- Al₄P₂BiSb in No. 25: PBE unit-cell volume (8 atoms) 206.3 Å³
- La₄BiSe₃ in No. 166: r2SCAN cell volume (hexagonal axes, Z = 3) 731.3 Å³, volume per atom 30.47 Å³
- Zr₃PdNiCuAl₃ in No. 174: EAM (force field) (remark: doubtful: it relaxed to a cell whose proportions differ from the given one's by over 8%) conventional cell volume 155.4 Å³, number of formula units Z 1
- CdCr₂SiO₆ in No. 164: MACE-MPA-0 (machine-learned potential) (remark: doubtful: it relaxed to a cell whose proportions differ from the given one's by over 8%) cell volume V (Z = 1) 141.9 Å³
- RuIrAu₂ in No. 119: HSE12s unit-cell volume (8 atoms) 122.2 Å³
- ordered Rb₀.₅K₀.₅Sr₀.₇₅Ca₀.₂₅Sb in No. 42: MACE-MPA-0+D3(BJ) (machine-learned potential) unit cell volume 1927 Å³, number of atoms in the cell 48, volume per atom 40.14 Å³
- Hf₂ZrN₂ in No. 165: r2SCAN conventional cell volume 421.2 Å³, number of atoms in the cell 30
- tetragonal PbVO₃: rev-vdW-DF2 unit cell volume (Z = 1) 67.48 Å³, volume per atom 13.50 Å³